Task: estimate the DFT (r2SCAN) result for Sc3CoIr2 (Cmmm).
Answer: magnetic moment on the cobalt atom 1.29 μ_B